At the r²SCAN level, Mn4Si3 [P21/c] shows a formation energy of -0.30 eV/atom.
At the r²SCAN level, Ca2ZnTeO6 [R-3] shows a volume of 11.8 Å³/atom.
According to HSE, an In_Ge center in pyrochlore In2Ge2O7 has a transition level above valence band (+1/-1) of 1.27 eV and a transition level below conduction band (+1/-1) of 1.81 eV.
According to r2SCAN+U, Rb3PuF6 [C2] has an other spins edge below the valence band top of 4.39 eV and an other spins edge above the conduction band bottom of 0.17 eV.